{"compound": "manganese(II) iodide", "space_group": "P-3m1", "method": "r2SCAN+U+rVV10", "in-plane electron effective mass m*ab [m_e]": 0.78}
{"compound": "magnesium chromate(011) surface", "space_group": "Cmcm", "system": "top layer 4 O, then Cr, from the bulk band edges", "method": "HSE", "surface EA [eV]": 5.40}